Simulation summary

(111) cubic RhNi₃ surface in Pm3̄m, No. 221, 8.2 Å thick layer | LDA | magnetic moment: 0.65 μ_B/atom
chalcopyrite AgAlS₂ | B3LYP | magnetic moment: 0.00 μ_B/atom
rhombohedral BaNi₂(AsO₄)₂ in R3̄, No. 148 | r2SCAN+U | magnetic moment: 0.00 μ_B/atom
rhombohedral CrFe₃ in R3̄m, No. 166 | LAK (remark: doubtful) | magnetic moment: 1.52 μ_B/atom
trigonal W₂MoVTe₈ in P3m1, No. 156 | mBEEF | magnetic moment: 0.08 μ_B/atom
VCuSi in Pnma | r²SCAN | magnetic moment: 0.60 μ_B/atom
rhombohedral Tl₄Y₃NpTe₈ in R3̄m, No. 166 | r2SCAN+rVV10 | magnetic moment: 0.00 μ_B/atom
rhombohedral Rb₄Ac₃PuTe₈ in R3̄m, No. 166 | r2SCAN+rVV10 | magnetic moment: 0.31 μ_B/atom
SmTeF in P4/nmm | r²SCAN | magnetic moment: 1.73 μ_B/atom
monoclinic C₁₃H₁₀CuN₂O₄ in P2₁, No. 4 | r2SCAN+rVV10 | magnetic moment: 0.03 μ_B/atom
trigonal FeIr₂ in P3̄m1, No. 164 | r²SCAN | magnetic moment: 0.00 μ_B/atom
L12 CrPt₃, (110) biaxial strain, ε_∥ = +2.25%, ε_⊥ = 0 | r2SCAN+SOC | magnetic moment: 0.77 μ_B/atom [measured: unstrained CrPt3 (Cu3Au type, Pm-3m): saturation moment per atom 0.545 μB (0 K, ordered state)]